DFT results

When orthorhombic CuSrSbS3 (space group Pbam) is calculated with DFT (r2SCAN), the hole mass (along c) is 1.4 m_e, the hole mass (along b) is 1.4 m_e and the hole mass (along a) is 5.9 m_e. We ran DFT (r2SCAN) on RbLi2SnF8 (space group P-1) and found that its hole mass (at 5° from [1−10]) is 9.9 m_e and its hole mass (at 9° from [110]) is 21 m_e. When tetragonal Al2MgSiN4 (space group I-42m) is calculated with DFT (r2SCAN), the hole mass (in the ab plane) is 3.0 m_e and the hole mass (along c) is 2.0 m_e. We ran r2SCAN+U on tetragonal SnMnLi2O4 (space group I-4m2) and found that its hole mass (in the ab plane) is 3.0 m_e and its hole mass (along c) is 23 m_e.